Computed values

intermetallic NbW<sub>2</sub>Mo<sub>5</sub> (space group I4/mmm) by PBEsol+DMFT -> electronic heat capacity coefficient γ 11.176 mJ/(mol K²)
YBi2InO6 (space group P21/c) by r²SCAN -> isochoric heat capacity (50 K) 49 J/(mol K), isochoric heat capacity (100 K) 108 J/(mol K), isochoric heat capacity (200 K) 180 J/(mol K), isochoric heat capacity (298 K) 211 J/(mol K), isochoric heat capacity (600 K) 238 J/(mol K), isochoric heat capacity (1000 K) 245 J/(mol K)
Ca<sub>2</sub>ZrO<sub>4</sub> (calcium zirconium oxide) (space group Pbam) by r²SCAN -> isochoric heat capacity (50 K) 14.0 J/(mol K), isochoric heat capacity (100 K) 51.8 J/(mol K), isochoric heat capacity (200 K) 112.0 J/(mol K), isochoric heat capacity (298 K) 139.3 J/(mol K), isochoric heat capacity (600 K) 164.5 J/(mol K), isochoric heat capacity (1000 K) 170.8 J/(mol K)
intermetallic Sc<sub>2</sub>Ni<sub>2</sub>Zn<sub>3</sub> (space group C2/m) by r²SCAN -> energy above hull 60 meV/atom, cohesive energy 3.50 eV/atom, states at Fermi level 0.55 per eV per atom, unenhanced Sommerfeld coefficient 9.03 mJ/(mol K²), density 6.24 g/cm³
H3O2 (space group C2/c) by r2SCAN+rVV10 -> vibrational entropy (50 K) 6.5 J/(mol K), vibrational entropy (100 K) 19.5 J/(mol K), vibrational entropy (200 K) 42.0 J/(mol K), vibrational entropy (298 K) 61.0 J/(mol K), vibrational entropy (600 K) 106.5 J/(mol K), vibrational entropy (1000 K) 150.5 J/(mol K)
intermetallic CaRh<sub>4</sub>Zn<sub>8</sub> (space group I4/mmm) by r²SCAN -> energy above hull 37 meV/atom, cohesive energy 3.17 eV/atom, states at Fermi level 0.32 per eV per atom, unenhanced Sommerfeld coefficient 9.9 mJ/(mol K²), density 8.06 g/cm³
SnGe3S4 (space group Pm) by r2SCAN+rVV10 -> isochoric heat capacity (50 K) 63.2 J/(mol K), isochoric heat capacity (100 K) 122.4 J/(mol K), isochoric heat capacity (200 K) 172.0 J/(mol K), isochoric heat capacity (298 K) 186.4 J/(mol K), isochoric heat capacity (600 K) 196.0 J/(mol K), isochoric heat capacity (1000 K) 198.4 J/(mol K)
intermetallic YSc<sub>3</sub>Zn<sub>8</sub> (space group P3m1) by r²SCAN -> energy above hull 47 meV/atom, cohesive energy 2.71 eV/atom, states at Fermi level 0.71 per eV per atom, unenhanced Sommerfeld coefficient 20.2 mJ/(mol K²), density 6.04 g/cm³
hexagonal TbNi4B (space group P6/mmm, no. 191) by r²SCAN -> energy above hull 0.0 meV/atom, states at Fermi level 0.37 per eV per atom, unenhanced Sommerfeld coefficient 5.22 mJ/(mol K²), density 9.22 g/cm³
Nd(ClO<sub>4</sub>)<sub>3</sub> (space group P6<sub>3</sub>/m) by r²SCAN -> vibrational entropy (50 K) 38 J/(mol K), vibrational entropy (100 K) 109 J/(mol K), vibrational entropy (200 K) 224 J/(mol K), vibrational entropy (298 K) 317 J/(mol K), vibrational entropy (600 K) 525 J/(mol K), vibrational entropy (1000 K) 709 J/(mol K)
Li8Bi2PdO10 (space group C2/m) by r²SCAN -> isochoric heat capacity (50 K) 48 J/(mol K), isochoric heat capacity (100 K) 151 J/(mol K), isochoric heat capacity (200 K) 326 J/(mol K), isochoric heat capacity (298 K) 412 J/(mol K), isochoric heat capacity (600 K) 491 J/(mol K), isochoric heat capacity (1000 K) 512 J/(mol K)
intermetallic VRh<sub>2</sub>Ga (space group Fm-3m) by PBEsol+DMFT -> electronic heat capacity coefficient γ 33.088 mJ/(mol K²)
CaIrRuGe2 (space group I-4m2) by PBEsol+DMFT -> electronic heat capacity coefficient γ 6.510 mJ/(mol K²)
intermetallic NbIr<sub>3</sub> (space group Pm-3m), +1% uniaxial strain along [111] by PBEsol+DMFT -> electronic heat capacity coefficient γ 3.492 mJ/(mol K²)
CaAuAs (calcium gold arsenide) (space group P6<sub>3</sub>/mmc) by r²SCAN -> isochoric heat capacity (50 K) 34.5 J/(mol K), isochoric heat capacity (100 K) 57.0 J/(mol K), isochoric heat capacity (200 K) 69.3 J/(mol K), isochoric heat capacity (298 K) 72.3 J/(mol K), isochoric heat capacity (600 K) 74.1 J/(mol K), isochoric heat capacity (1000 K) 74.7 J/(mol K)
La2Mn2GeSi (space group P4mm) by r²SCAN -> energy above hull 12 meV/atom, cohesive energy 4.46 eV/atom, states at Fermi level 0.31 per eV per atom, unenhanced Sommerfeld coefficient 4.38 mJ/(mol K²), density 6.01 g/cm³